DFT results

formula & symmetry & case & expt. & functional & calculated band gap [eV] \\
\hline
orthorhombic RbH$_{3}$Se$_{2}$O$_{6}$ & No. 19 & at the r2SCAN geometry & optical gap 4.84 eV (single crystal, 293 K, optical absorption edge) & LC-ωPBE & 11.16 \\